crystal  symmetry  system  method  lowest Γ-point phonon frequency excluding acoustic modes (imaginary reported as negative) [1/cm]
BaSrBiVO6  R3, No. 146  -  r2SCAN  102.0
SiCl4  C2/c, No. 15  P = 3 GPa  HSE06+D3(BJ)  64.06
Mo2GaC MAX phase  P63/mmc, No. 194  (0001) biaxial strain, ε = -1%  MACE-MPA-0 (machine-learned potential)  58.08
CdHg2S2Se  C2, No. 5  -  PET-OMat-S+D3(BJ) (machine-learned potential)  34.84
barium chromium sulfide Ba3Cr2S6  I4/mmm, No. 139  -  PBEsol  45.09
In2Al2P3As  P-4m2, No. 115  uniaxial [110] strain of -1.5%  PET-MAD-S 1.6 (machine-learned potential)  51.09
AlB2-type BaGa2  P6/mmm  -  GAM  69.34
hexagonal MgB2  -  +4.5% shear deformation between [1-100] and [11-20]  HSE06  324.4